Computed values

According to r2SCAN meta-GGA, LaPtSi in I41md has a plasma frequency of 3.03 eV, a rms Fermi velocity of 3.47 ×10⁵ m/s, a resistivity times mean free path of 21.1 ×10⁻¹⁶ Ω m², a lowest plasma frequency of 2.64 eV, a highest plasma frequency of 3.21 eV and a resistivity times mean free path along best axis of 18.8 ×10⁻¹⁶ Ω m².
At the r2SCAN meta-GGA level, Ag2 La1 Sr1 in Amm2 shows a plasma frequency of 3.51 eV, a rms Fermi velocity of 4.38 ×10⁵ m/s, a resistivity times mean free path of 18.3 ×10⁻¹⁶ Ω m², a lowest plasma frequency of 2.75 eV, a highest plasma frequency of 4.15 eV and a resistivity times mean free path along best axis of 12.8 ×10⁻¹⁶ Ω m².
According to r2SCAN meta-GGA, SrNb3S6 in P63/mcm has a plasma frequency of 2.00 eV, a rms Fermi velocity of 2.93 ×10⁵ m/s, a resistivity times mean free path of 37.6 ×10⁻¹⁶ Ω m², a lowest plasma frequency of 0.65 eV, a highest plasma frequency of 2.40 eV and a resistivity times mean free path along best axis of 26.5 ×10⁻¹⁶ Ω m².
According to r2SCAN meta-GGA, Ga3 Ge2 Pd1 Sr3 in P-62m has a plasma frequency of 3.47 eV, a rms Fermi velocity of 4.99 ×10⁵ m/s, a resistivity times mean free path of 22.7 ×10⁻¹⁶ Ω m², a lowest plasma frequency of 3.13 eV, a highest plasma frequency of 3.62 eV and a resistivity times mean free path along best axis of 21.1 ×10⁻¹⁶ Ω m².
According to r2SCAN meta-GGA, Au8 Cu2 Ge1 in Immm has a plasma frequency of 5.76 eV, a rms Fermi velocity of 8.20 ×10⁵ m/s, a resistivity times mean free path of 12.6 ×10⁻¹⁶ Ω m², a lowest plasma frequency of 4.99 eV, a highest plasma frequency of 6.48 eV and a resistivity times mean free path along best axis of 9.90 ×10⁻¹⁶ Ω m².
At the r2SCAN meta-GGA level, NiAu14In in Amm2 shows a plasma frequency of 5.64 eV, a rms Fermi velocity of 8.13 ×10⁵ m/s, a resistivity times mean free path of 13.9 ×10⁻¹⁶ Ω m², a lowest plasma frequency of 5.14 eV, a highest plasma frequency of 6.15 eV and a resistivity times mean free path along best axis of 12.5 ×10⁻¹⁶ Ω m².
At the r2SCAN meta-GGA level, HfFeCo2 in R-3m shows a plasma frequency of 2.68 eV, a rms Fermi velocity of 2.05 ×10⁵ m/s, a resistivity times mean free path of 17.2 ×10⁻¹⁶ Ω m², a lowest plasma frequency of 2.60 eV, a highest plasma frequency of 2.83 eV and a resistivity times mean free path along best axis of 15.5 ×10⁻¹⁶ Ω m².
At the r2SCAN meta-GGA level, ZrIrSi in Pnma shows a plasma frequency of 2.88 eV, a rms Fermi velocity of 3.02 ×10⁵ m/s, a resistivity times mean free path of 18.8 ×10⁻¹⁶ Ω m², a lowest plasma frequency of 2.38 eV, a highest plasma frequency of 3.32 eV and a resistivity times mean free path along best axis of 15.3 ×10⁻¹⁶ Ω m².
According to r2SCAN meta-GGA, C3 Nb2 Sn3 Ti4 in C2/c has a plasma frequency of 3.82 eV, a rms Fermi velocity of 4.20 ×10⁵ m/s, a resistivity times mean free path of 16.7 ×10⁻¹⁶ Ω m², a lowest plasma frequency of 2.19 eV, a highest plasma frequency of 4.42 eV and a resistivity times mean free path along best axis of 13.0 ×10⁻¹⁶ Ω m².
According to r2SCAN meta-GGA, Co1 Ir5 V4 in P4/mmm has a plasma frequency of 6.01 eV, a rms Fermi velocity of 4.39 ×10⁵ m/s, a resistivity times mean free path of 6.46 ×10⁻¹⁶ Ω m², a lowest plasma frequency of 4.28 eV, a highest plasma frequency of 6.71 eV and a resistivity times mean free path along best axis of 5.09 ×10⁻¹⁶ Ω m².
According to r2SCAN meta-GGA, In2 Ir1 Ni1 in P4/mmm has a plasma frequency of 5.08 eV, a rms Fermi velocity of 7.23 ×10⁵ m/s, a resistivity times mean free path of 14.4 ×10⁻¹⁶ Ω m², a lowest plasma frequency of 4.69 eV, a highest plasma frequency of 5.79 eV and a resistivity times mean free path along best axis of 11.9 ×10⁻¹⁶ Ω m².
At the r2SCAN meta-GGA level, Fe1 Hf1 Mn1 Nb1 in P4mm shows a plasma frequency of 3.57 eV, a rms Fermi velocity of 5.38 ×10⁵ m/s, a resistivity times mean free path of 21.3 ×10⁻¹⁶ Ω m², a lowest plasma frequency of 2.96 eV, a highest plasma frequency of 3.84 eV and a resistivity times mean free path along best axis of 18.4 ×10⁻¹⁶ Ω m².
At the r2SCAN meta-GGA level, AgIn12Ga6 in R-3 shows a plasma frequency of 4.94 eV, a rms Fermi velocity of 7.59 ×10⁵ m/s, a resistivity times mean free path of 16.4 ×10⁻¹⁶ Ω m², a lowest plasma frequency of 4.80 eV, a highest plasma frequency of 5.20 eV and a resistivity times mean free path along best axis of 14.9 ×10⁻¹⁶ Ω m².
According to r2SCAN+rVV10, La4Ir2Br in R-3m has a plasma frequency of 2.28 eV, a rms Fermi velocity of 3.24 ×10⁵ m/s, a resistivity times mean free path of 32.6 ×10⁻¹⁶ Ω m², a lowest plasma frequency of 1.44 eV, a highest plasma frequency of 2.60 eV and a resistivity times mean free path along best axis of 26.0 ×10⁻¹⁶ Ω m².
According to r2SCAN meta-GGA, As1 Bi1 Hf1 Zr1 in P-3m1 has a plasma frequency of 2.31 eV, a rms Fermi velocity of 4.18 ×10⁵ m/s, a resistivity times mean free path of 43.1 ×10⁻¹⁶ Ω m², a lowest plasma frequency of 2.02 eV, a highest plasma frequency of 2.44 eV and a resistivity times mean free path along best axis of 38.1 ×10⁻¹⁶ Ω m².
According to r2SCAN meta-GGA, Ir5 Rh4 in I4/mmm has a plasma frequency of 7.84 eV, a rms Fermi velocity of 5.78 ×10⁵ m/s, a resistivity times mean free path of 4.99 ×10⁻¹⁶ Ω m², a lowest plasma frequency of 7.83 eV, a highest plasma frequency of 7.85 eV and a resistivity times mean free path along best axis of 4.90 ×10⁻¹⁶ Ω m².
According to r2SCAN meta-GGA, Ag5 Au1 Pd6 in C2/m has a plasma frequency of 5.63 eV, a rms Fermi velocity of 6.15 ×10⁵ m/s, a resistivity times mean free path of 10.9 ×10⁻¹⁶ Ω m², a lowest plasma frequency of 5.38 eV, a highest plasma frequency of 5.76 eV and a resistivity times mean free path along best axis of 9.66 ×10⁻¹⁶ Ω m².
At the r2SCAN meta-GGA level, Pd5Au5Zn2 in C2/m shows a plasma frequency of 5.77 eV, a rms Fermi velocity of 8.17 ×10⁵ m/s, a resistivity times mean free path of 12.6 ×10⁻¹⁶ Ω m², a lowest plasma frequency of 5.58 eV, a highest plasma frequency of 6.04 eV and a resistivity times mean free path along best axis of 11.4 ×10⁻¹⁶ Ω m².
At the r2SCAN meta-GGA level, Mo2 Ta1 W5 in Pbam shows a plasma frequency of 6.41 eV, a rms Fermi velocity of 8.18 ×10⁵ m/s, a resistivity times mean free path of 10.6 ×10⁻¹⁶ Ω m², a lowest plasma frequency of 6.27 eV, a highest plasma frequency of 6.51 eV and a resistivity times mean free path along best axis of 10.4 ×10⁻¹⁶ Ω m².
According to r2SCAN meta-GGA, ScMgGa4 in Immm has a plasma frequency of 4.99 eV, a rms Fermi velocity of 6.91 ×10⁵ m/s, a resistivity times mean free path of 14.4 ×10⁻¹⁶ Ω m², a lowest plasma frequency of 3.83 eV, a highest plasma frequency of 5.59 eV and a resistivity times mean free path along best axis of 11.9 ×10⁻¹⁶ Ω m².
At the r2SCAN meta-GGA level, Ga1 Pd1 Sr1 Zn2 in Imm2 shows a plasma frequency of 5.49 eV, a rms Fermi velocity of 7.93 ×10⁵ m/s, a resistivity times mean free path of 13.3 ×10⁻¹⁶ Ω m², a lowest plasma frequency of 4.82 eV, a highest plasma frequency of 5.79 eV and a resistivity times mean free path along best axis of 11.1 ×10⁻¹⁶ Ω m².
According to r2SCAN+rVV10, Ag3 Pd3 Te8 in R-3m has a plasma frequency of 2.99 eV, a rms Fermi velocity of 3.58 ×10⁵ m/s, a resistivity times mean free path of 21.8 ×10⁻¹⁶ Ω m², a lowest plasma frequency of 2.98 eV, a highest plasma frequency of 3.00 eV and a resistivity times mean free path along best axis of 21.2 ×10⁻¹⁶ Ω m².
According to r2SCAN meta-GGA, Ge1 Ni7 Si2 in I4/mmm has a plasma frequency of 4.43 eV, a rms Fermi velocity of 4.65 ×10⁵ m/s, a resistivity times mean free path of 12.0 ×10⁻¹⁶ Ω m², a lowest plasma frequency of 4.26 eV, a highest plasma frequency of 4.76 eV and a resistivity times mean free path along best axis of 10.0 ×10⁻¹⁶ Ω m².
At the r2SCAN meta-GGA level, Al2 Ge2 La3 in Immm shows a plasma frequency of 2.12 eV, a rms Fermi velocity of 3.40 ×10⁵ m/s, a resistivity times mean free path of 41.3 ×10⁻¹⁶ Ω m², a lowest plasma frequency of 0.80 eV, a highest plasma frequency of 3.20 eV and a resistivity times mean free path along best axis of 20.0 ×10⁻¹⁶ Ω m².
According to r2SCAN+rVV10, ZrTe3 in Cmcm has a plasma frequency of 3.30 eV, a rms Fermi velocity of 6.89 ×10⁵ m/s, a resistivity times mean free path of 35.1 ×10⁻¹⁶ Ω m², a lowest plasma frequency of 0.78 eV, a highest plasma frequency of 5.14 eV and a resistivity times mean free path along best axis of 16.8 ×10⁻¹⁶ Ω m².
At the r2SCAN+U level, Ca2MnAlO6 in P21/c shows a plasma frequency of 2.04 eV, a rms Fermi velocity of 2.37 ×10⁵ m/s, a resistivity times mean free path of 29.4 ×10⁻¹⁶ Ω m², a lowest plasma frequency of 2.01 eV, a highest plasma frequency of 2.08 eV and a resistivity times mean free path along best axis of 27.9 ×10⁻¹⁶ Ω m².
At the r2SCAN+rVV10 level, Ge1 Si1 Te3 in P-31m shows a plasma frequency of 2.73 eV, a rms Fermi velocity of 4.05 ×10⁵ m/s, a resistivity times mean free path of 32.6 ×10⁻¹⁶ Ω m², a lowest plasma frequency of 2.28 eV, a highest plasma frequency of 2.92 eV and a resistivity times mean free path along best axis of 31.0 ×10⁻¹⁶ Ω m².
At the r2SCAN meta-GGA level, Sc5N4 in R-3m shows a plasma frequency of 2.38 eV, a rms Fermi velocity of 3.18 ×10⁵ m/s, a resistivity times mean free path of 31.3 ×10⁻¹⁶ Ω m², a lowest plasma frequency of 1.25 eV, a highest plasma frequency of 2.78 eV and a resistivity times mean free path along best axis of 23.7 ×10⁻¹⁶ Ω m².
At the r2SCAN meta-GGA level, Ag3 Ru1 Y4 in P4/mmm shows a plasma frequency of 4.64 eV, a rms Fermi velocity of 5.38 ×10⁵ m/s, a resistivity times mean free path of 13.2 ×10⁻¹⁶ Ω m², a lowest plasma frequency of 4.41 eV, a highest plasma frequency of 5.07 eV and a resistivity times mean free path along best axis of 12.2 ×10⁻¹⁶ Ω m².
According to r2SCAN meta-GGA, Ca2 In1 N1 Sb1 in P4/mmm has a plasma frequency of 3.59 eV, a rms Fermi velocity of 8.42 ×10⁵ m/s, a resistivity times mean free path of 33.6 ×10⁻¹⁶ Ω m², a lowest plasma frequency of 2.70 eV, a highest plasma frequency of 4.90 eV and a resistivity times mean free path along best axis of 19.6 ×10⁻¹⁶ Ω m².
At the r2SCAN meta-GGA level, C3 Ni5 Tb2 in P4/mbm shows a plasma frequency of 1.36 eV, a rms Fermi velocity of 1.80 ×10⁵ m/s, a resistivity times mean free path of 51.3 ×10⁻¹⁶ Ω m², a lowest plasma frequency of 1.35 eV, a highest plasma frequency of 1.38 eV and a resistivity times mean free path along best axis of 47.3 ×10⁻¹⁶ Ω m².
At the r2SCAN meta-GGA level, Dy1 P2 Pt8 in C2/m shows a plasma frequency of 3.61 eV, a rms Fermi velocity of 4.44 ×10⁵ m/s, a resistivity times mean free path of 18.8 ×10⁻¹⁶ Ω m², a lowest plasma frequency of 3.11 eV, a highest plasma frequency of 3.94 eV and a resistivity times mean free path along best axis of 16.7 ×10⁻¹⁶ Ω m².